compound	symmetry	functional	largest longitudinal e [C/m²]	largest longitudinal d [pC/N]	largest shear d [pC/N]	size of hydrostatic d [pC/N]	largest longitudinal g [mV m/N]	largest thickness coupling k2 [%]
Cu1 Er3 S7 Si1	P63	DFT-r2SCAN	1.77	46.4	50.2	12.9	194	21.3
N2 O1 Sr1 W1	Pca21	DFT-r2SCAN	4.11	49.6	44.5	30.3	124	39.4
Ga2 S2 Se2 Zn1	C2	DFT-r2SCAN	0.14	1.6	2.8	0.2	20.0	0.2
ferroelectric RbH2PO4	-	DFT-r2SCAN	0.05	2.0	3.5	1.6	47.2	0.1
Ca1 La2 Se4	I-42d	r2SCAN+rVV10 and r2SCAN	0.35	6.3	12.0	0.0	35.0	0.7
Al2 Ga1 Sb3	Cc	r2SCAN+rVV10 and r2SCAN	0.15	1.7	3.0	0.0	15.4	0.2